Computed values

crystal  symmetry  theory  remark  result  experiment
tetragonal Ag$_4$La$_3$Sr  P4/mmm  r2SCAN meta-GGA  -  energy above hull 20 meV/atom; cohesive energy 3.39 eV/atom; states at Fermi level 0.77 per eV per atom; unenhanced Sommerfeld coefficient 14.56 mJ/(mol K²); density 6.92 g/cm³  -
tetragonal HgBa$_3$Te$_3$  P4/nmm  r²SCAN+rVV10, harmonic, at constant volume  -  harmonic heat capacity at 298 K by r2SCAN 172.2 J/(mol K)  -
PdSb$_2$ phase  -  r2SCAN meta-GGA  -  volume change on forming from the elements -11.2 %; heat of formation -100.8 kJ/mol; energy above competing phases -16.8 kJ/mol; Young's modulus 97.6 GPa; bulk modulus 96 GPa; shear modulus 37 GPa  -
rock-salt magnesium sulfide (MgS)  -  r2SCAN meta-GGA  -  vibrational entropy (50 K) 1.6 J/(mol K); vibrational entropy (100 K) 10.8 J/(mol K); vibrational entropy (200 K) 33.0 J/(mol K); vibrational entropy (298 K) 50.0 J/(mol K); vibrational entropy (600 K) 83.0 J/(mol K); vibrational entropy (1000 K) 108.0 J/(mol K)  standard entropy 50.33 J/(mol K) (298.15 K)
orthorhombic CrGeOS  Amm2  r²SCAN+rVV10  -  energy above hull 458 meV/atom; cohesive energy 4.31 eV/atom; states at Fermi level 0.21 per eV per atom; unenhanced Sommerfeld coefficient 1.96 mJ/(mol K²); density 4.45 g/cm³  -
a-(Ta$_2$O$_5$)$_{0.54}$(Nb$_2$O$_5$)$_{0.46}$  -  r²SCAN+rVV10  a learned potential made the glass; the cells have voids  vibrational entropy at 300 K 2.42 k_B per atom; zero-point energy 71.7 meV/atom  -
tetragonal CoMo$_4$Nb$_5$  P4/mmm  PBEsol+DMFT  -  electronic heat capacity coefficient γ 19.05 mJ/(mol K²)  -
tetragonal Al$_3$CuRu  I4mm  PBEsol+DMFT  -  electronic heat capacity coefficient γ 3.185 mJ/(mol K²)  -
rhombohedral PtPd$_6$Ca$_2$SrB$_2$  R$\bar{3}$m  r2SCAN meta-GGA  -  energy above hull 53 meV/atom; cohesive energy 4.72 eV/atom; states at Fermi level 0.21 per eV per atom; unenhanced Sommerfeld coefficient 6.1 mJ/(mol K²); density 8.40 g/cm³; formation energy with spin-orbit coupling -0.655 eV/atom  -
orthorhombic diniobium carbide (Nb2C)  Pnnm  PBEsol+DMFT  -  electronic heat capacity coefficient γ 3.456 mJ/(mol K²)  NbC0.5 (alloy, orthorhombic): Sommerfeld coefficient 0.839 mJ/(mol K²)
monoclinic Ga$_2$Ti$_3$  C2/m  PBEsol+DMFT  -  electronic heat capacity coefficient γ 18.480 mJ/(mol K²)  -
monoclinic Ga$_2$Ru$_2$La$_3$  P2$_1$/m  r2SCAN meta-GGA  -  energy above hull 42 meV/atom; cohesive energy 4.83 eV/atom; states at Fermi level 0.75 per eV per atom; unenhanced Sommerfeld coefficient 12.39 mJ/(mol K²); density 7.66 g/cm³  -
PrIrGe  Pnma  r2SCAN meta-GGA  4f levels left out  energy above hull 25 meV/atom; states at Fermi level 0.37 per eV per atom; unenhanced Sommerfeld coefficient 2.64 mJ/(mol K²); density 11.14 g/cm³; formation energy with spin-orbit coupling -0.865 eV/atom  -
ScInF₆  R3̄, no. 148  r2SCAN meta-GGA  -  vibrational entropy (50 K) 18.4 J/(mol K); vibrational entropy (100 K) 61.6 J/(mol K); vibrational entropy (200 K) 142.4 J/(mol K); vibrational entropy (298 K) 204.8 J/(mol K); vibrational entropy (600 K) 332.0 J/(mol K); vibrational entropy (1000 K) 430.4 J/(mol K)  -
rhombohedral Al$_8$AgY$_3$  R3m  r2SCAN meta-GGA  -  energy above hull 108 meV/atom; cohesive energy 4.04 eV/atom; states at Fermi level 0.50 per eV per atom; unenhanced Sommerfeld coefficient 14.2 mJ/(mol K²); density 4.15 g/cm³  -
Sc2MoC2  C2/c  r2SCAN meta-GGA  -  energy above hull 0.0 meV/atom; cohesive energy 6.35 eV/atom; states at Fermi level 0.48 per eV per atom; unenhanced Sommerfeld coefficient 5.65 mJ/(mol K²); density 4.96 g/cm³  -
cubic GaTi$_3$N$_4$  Pm$\bar{3}$m  r2SCAN meta-GGA  -  mean linear thermal expansion coefficient at 300 K 8.283 10⁻⁶/K; mean Grüneisen parameter at 300 K 1.971; heat capacity at constant pressure at 300 K 157.44 J/(mol K); entropy at 298.15 K 141.12 J/(mol K)  -
hexagonal Pu$_3$Ba$_5$O$_{12}$  P$\bar{6}$2m  r2SCAN meta-GGA  -  energy above hull 8 meV/atom; cohesive energy 5.87 eV/atom; states at Fermi level 0.37 per eV per atom; unenhanced Sommerfeld coefficient 17.6 mJ/(mol K²); density 7.48 g/cm³; formation energy with spin-orbit coupling -3.211 eV/atom  -
L12 TaRh3  Pm-3m  PBEsol+DMFT  -  electronic heat capacity coefficient γ 5.300 mJ/(mol K²)  -
trigonal Pu$_2$ScBa$_3$O$_9$  P$\bar{3}$m1  r2SCAN meta-GGA  -  energy above hull 20 meV/atom; cohesive energy 6.16 eV/atom; states at Fermi level 0.74 per eV per atom; unenhanced Sommerfeld coefficient 26.4 mJ/(mol K²); density 7.65 g/cm³; formation energy with spin-orbit coupling -3.386 eV/atom  -
orthorhombic CrLaN$_2$  Cmce  r2SCAN meta-GGA  -  energy above hull 99 meV/atom; cohesive energy 5.35 eV/atom; states at Fermi level 0.39 per eV per atom; unenhanced Sommerfeld coefficient 3.68 mJ/(mol K²); density 6.48 g/cm³  -
MgNiFe4O8  C2/m  r²SCAN+U  -  vibrational entropy (50 K) 7 J/(mol K); vibrational entropy (100 K) 39 J/(mol K); vibrational entropy (200 K) 137 J/(mol K); vibrational entropy (298 K) 231 J/(mol K); vibrational entropy (600 K) 441 J/(mol K); vibrational entropy (1000 K) 610 J/(mol K)  -
Rh9IrZn2  P4/mmm  r2SCAN meta-GGA  -  energy above hull 49 meV/atom; cohesive energy 5.02 eV/atom; states at Fermi level 1.03 per eV per atom; unenhanced Sommerfeld coefficient 29.2 mJ/(mol K²); density 12.6 g/cm³; formation energy with spin-orbit coupling -0.106 eV/atom  -
tetragonal Ga$_2$PtLaSi  I4mm  r2SCAN meta-GGA  -  energy above hull 0.0 meV/atom; cohesive energy 4.92 eV/atom; states at Fermi level 0.28 per eV per atom; unenhanced Sommerfeld coefficient 3.30 mJ/(mol K²); density 8.54 g/cm³; formation energy with spin-orbit coupling -0.926 eV/atom  -